Simulation summary

Crystal  Symmetry  Method  q_Bader(Au) [e]
HfAuGa  F-43m  r2SCAN  -1.90